Calculated properties

According to DFT-PBEsol, monoclinic Cl2 La2 O1 S3 Sr2 in Pm, No. 6 has an average Sr-site bond length (first coordination sphere) of 2.767 Å.